Simulation summary

compound, space group, theory, isochoric heat capacity (50 K) [J/(mol K)], isochoric heat capacity (100 K) [J/(mol K)], isochoric heat capacity (200 K) [J/(mol K)], isochoric heat capacity (298 K) [J/(mol K)], isochoric heat capacity (600 K) [J/(mol K)], isochoric heat capacity (1000 K) [J/(mol K)]
Ta4FeP, P4/mcc, r2SCAN, 43.2, 93.6, 129.6, 139.8, 147.0, 148.8